1. Ag2CeBaCl8 [P-1]: r2SCAN+rVV10 electrons per atom (filled shells, Ag 4d) 9.9, band centre from the valence band top (filled shells, Ag 4d) -1.74 eV, electrons per atom (filled shells, Ba 5p) 6.0, band centre from the valence band top (filled shells, Ba 5p) -11.42 eV, electrons per atom (filled shells, Ce 5d) 1.8, electrons per atom (filled shells, Ce 4f) 1.0